Computed values

formula	space group	theory	result
PdPtTe₂	R3m	vdW-DF-cx	volume of the unit cell (hexagonal axes, Z = 3) 270.0 Å³
SrNiGe₂	Cmcm	r²SCAN	volume of the unit cell (Z = 4) 315.8 Å³; volume per atom 19.74 Å³
RhPt₈	I4/mmm	HSE06	volume of the unit cell 269.2 Å³; number of formula units Z 2
C₂NS₂Cl₃	P1̄	r2SCAN+D4	volume of the unit cell 330.4 Å³; number of atoms in the cell 16
La₄N₂Te₃	Pnnm	PBE	volume of the unit cell 544.8 Å³; number of atoms in the cell 18
In₃Ga₂N₄As	I4̄m2	r²SCAN	volume of the unit cell (Z = 2) 315.9 Å³
Y2Hf2O7	C2/m	PBEsol	volume of the unit cell (Z = 2) 349.8 Å³
LuTaO4	Cmmm	PBE	volume of the unit cell 155.4 Å³; number of formula units Z 2
Eu₂Be₂SiO₇	P4̄2₁m	r²SCAN	volume of the unit cell (Z = 2) 263.0 Å³
In₃Ga₂As₄Sb	R3m	r2SCAN+D3(BJ)-ATM	volume of the unit cell (hexagonal axes) 814.4 Å³; number of formula units Z 3
corundum-type Mg₄Nb₂O₉	-	r²SCAN	volume of the unit cell 322.8 Å³; number of atoms in the cell 30
Zr₂Ti₂Cr₃N₇	R3m	r²SCAN	volume of the unit cell (hexagonal axes) 419.7 Å³; number of formula units Z 3; volume per atom 9.993 Å³